DFT results

| formula | space group | method | result |
|---|---|---|---|
| Li$_{6}$NpO$_{6}$ | R-3m, no. 166 | r²SCAN+U | unsigned on-site spin magnetic moment (Np, w/ SOC) 0.98 μ_B |
| K2Pu2F7 | Cmmm | r2SCAN | unsigned on-site spin magnetic moment (Pu, w/ SOC) 4.61 μ_B; total m$_{s}$ (with SOC) 10.71 μB per formula unit |
| FeRh$_{5}$Ir$_{6}$ | Immm, no. 71 | r2SCAN | unsigned on-site spin magnetic moment (Fe, w/ SOC) 3.20 μ_B; unsigned on-site spin magnetic moment (Rh, w/ SOC) 0.11 μ_B |
| NiHfF$_{6}$ | Fm-3m, no. 225 | r²SCAN+U | unsigned on-site spin magnetic moment (Ni, w/ SOC) 1.77 μ_B |
| AgScPuS$_{4}$ | Imma, no. 74 | r2SCAN | unsigned on-site spin magnetic moment (Pu, w/ SOC) 3.80 μ_B |
| GaTiI$_{4}$ | C2/m, no. 12 | r²SCAN+U+rVV10 | unsigned on-site spin magnetic moment (Ti, w/ SOC) 1.05 μ_B |
| Tl3Bi3US8 | R-3m | r²SCAN+rVV10 | unsigned on-site spin magnetic moment (U, w/ SOC) 1.77 μ_B |
| LiTlPaS3 | Cmcm | r2SCAN | unsigned on-site spin magnetic moment (Pa, w/ SOC) 0.84 μ_B |
| Mn$_{2}$Fe$_{2}$IrPtAl$_{2}$ | P-4m2, no. 115 | r2SCAN | unsigned on-site spin magnetic moment (Mn, w/ SOC) 3.64 μ_B; total m$_{s}$ (with SOC) 0.12 μB per formula unit |
| PuRhP | P6$_{3}$/mmc, no. 194 | r2SCAN | unsigned on-site spin magnetic moment (Pu, w/ SOC) 4.39 μ_B |
| RbTl2NpBr6 | P21/c | r²SCAN+U | unsigned on-site spin magnetic moment (Np, w/ SOC) 3.65 μ_B; total m$_{s}$ (with SOC) 3.88 μB per formula unit |
| VPt$_{7}$ | I4/mmm, no. 139 | r2SCAN | unsigned on-site spin magnetic moment (V, w/ SOC) 1.40 μ_B; total m$_{s}$ (with SOC) 1.44 μB per formula unit |
| Sr$_{3}$NiPtO$_{6}$ | R-3c, no. 167 | r²SCAN+U | unsigned on-site spin magnetic moment (Ni, w/ SOC) 1.70 μ_B; total m$_{s}$ (with SOC) 2.00 μB per formula unit |
| GdYAsI$_{2}$ | P3m1, no. 156 | r²SCAN+rVV10 | unsigned on-site spin magnetic moment (Gd, w/ SOC) 7.04 μ_B |
| cobalt mercury tetraselenocyanate | I-4, no. 82 | r2SCAN | unsigned on-site spin magnetic moment (Co, w/ SOC) 2.39 μ_B; total m$_{s}$ (with SOC) 3.00 μB per formula unit |
| HfZrRuIr | F-43m, no. 216 | r2SCAN | unsigned on-site spin magnetic moment (Ru, w/ SOC) 0.57 μ_B; unsigned on-site spin magnetic moment (Ir, w/ SOC) 0.29 μ_B; total m$_{s}$ (with SOC) 0.67 μB per formula unit |
| Nb$_{2}$CoPt | P4/mmm, no. 123 | r2SCAN | unsigned on-site spin magnetic moment (Co, w/ SOC) 1.44 μ_B |
| CeAmZr$_{2}$O$_{7}$ | Imma, no. 74 | r²SCAN+U | unsigned on-site spin magnetic moment (Ce, w/ SOC) 0.92 μ_B; unsigned on-site spin magnetic moment (Am, w/ SOC) 5.25 μ_B; total m$_{s}$ (with SOC) 6.84 μB per formula unit |
| Li3Mg2NpO6 | C2/m | r2SCAN | unsigned on-site spin magnetic moment (Np, w/ SOC) 1.65 μ_B; total m$_{s}$ (with SOC) 1.89 μB per formula unit |
| KPuH$_{2}$Br$_{8}$ | P-1, no. 2 | r²SCAN+rVV10 | unsigned on-site spin magnetic moment (Pu, w/ SOC) 3.24 μ_B |
| NaCu$_{2}$AmF$_{8}$ | I422, no. 97 | r²SCAN+U | unsigned on-site spin magnetic moment (Cu, w/ SOC) 0.76 μ_B; unsigned on-site spin magnetic moment (Am, w/ SOC) 5.25 μ_B; total m$_{s}$ (with SOC) 3.85 μB per formula unit |
| Mn$_{3}$PtTe$_{8}$ | R-3m, no. 166 | r²SCAN+rVV10 | unsigned on-site spin magnetic moment (Mn, w/ SOC) 3.65 μ_B; unsigned on-site spin magnetic moment (Te, w/ SOC) 0.15 μ_B; total m$_{s}$ (with SOC) 9.52 μB per formula unit |
| YbRh$_{6}$P$_{4}$ | P-6, no. 174 | r2SCAN | unsigned on-site spin magnetic moment (Yb, w/ SOC) 0.20 μ_B |
| Mn2SnSe4 | Pnma | r²SCAN+rVV10 | unsigned on-site spin magnetic moment (Mn, w/ SOC) 4.36 μ_B |
| Ba2GaWO6 | R-3m, No. 166 | r²SCAN+U | unsigned on-site spin magnetic moment (W, w/ SOC) 0.43 μ_B; total m$_{s}$ (with SOC) 0.93 μB per formula unit |
| CdPaBr$_{6}$ | C2/m, no. 12 | r²SCAN+rVV10 | unsigned on-site spin magnetic moment (Pa, w/ SOC) 0.89 μ_B; total m$_{s}$ (with SOC) 0.93 μB per formula unit |
| Tl$_{6}$MnCl$_{8}$ | Fm-3m, no. 225 | r²SCAN+U+rVV10 | unsigned on-site spin magnetic moment (Mn, w/ SOC) 4.53 μ_B; total m$_{s}$ (with SOC) 5.00 μB per formula unit |
| TaCo$_{2}$Ir | I-4m2, no. 119 | r2SCAN | unsigned on-site spin magnetic moment (Ta, w/ SOC) 0.20 μ_B; unsigned on-site spin magnetic moment (Ir, w/ SOC) 0.15 μ_B; total m$_{s}$ (with SOC) 2.62 μB per formula unit |
| Ba$_{2}$Pt$_{3}$IrO$_{12}$ | C2/m, no. 12 | r2SCAN | unsigned on-site spin magnetic moment (Ir, w/ SOC) 0.28 μ_B |
| WFeNiIr | I-4m2, no. 119 | r2SCAN | unsigned on-site spin magnetic moment (W, w/ SOC) 0.22 μ_B; unsigned on-site spin magnetic moment (Fe, w/ SOC) 2.77 μ_B; unsigned on-site spin magnetic moment (Ni, w/ SOC) 0.18 μ_B; total m$_{s}$ (with SOC) 2.68 μB per formula unit |
| TlPbNpBr$_{6}$ | P-31c, no. 163 | r²SCAN+U | unsigned on-site spin magnetic moment (Np, w/ SOC) 3.65 μ_B; total m$_{s}$ (with SOC) 3.88 μB per formula unit |
| Rb$_{2}$BaNpTe$_{4}$ | P2/m, no. 10 | r²SCAN+rVV10 | unsigned on-site spin magnetic moment (Np, w/ SOC) 3.13 μ_B |